First-principles data

Compound  Symmetry  Method  Computed absorption onset relative to the band gap [eV]  E_onset (direct absorption, α = 10/μm) [eV]  Absorption coefficient at 589 nm from direct transitions [per μm]  η_max of an ideal 0.5 μm thick solar cell (direct transitions only) [%]
Sn2Sb2Te5  P-3m1  r2SCAN+rVV10 shifted to the HSE06 gap  0.10  0.90  120  11.6